DFT results

r²SCAN run on Ni6RuPt [P4/mmm] finished: unscreened plasma energy of free electrons = 5.73 eV, plasmonic quality −ε1/ε2 at 633 nm = 0.41, sunlight absorbed by an opaque piece = 29 %, daylight through a 10 nm film = 15 %, width of hyperbolic range = 0.00 eV, mean interband ε2 from 800 to 2500 nm = 47
r2SCAN+rVV10 run on BaSe4Sn2Sr [P2/m] finished: energy above hull = 104 meV/atom, cohesive energy = 4.09 eV/atom, density = 5.32 g/cm³, formation energy with spin-orbit coupling = -1.341 eV/atom
HSE06 run on As38B38BeTe [P3] finished: computed band gap = 1.8 eV
r²SCAN run on gallium arsenide, As 3d core level, reference: arsenic, in space group 166 finished: binding energy from the valence band top = 40.46 eV, binding energy shift = -1.24 eV, initial state part of the shift = -1.52 eV, screening part of the shift = 0.28 eV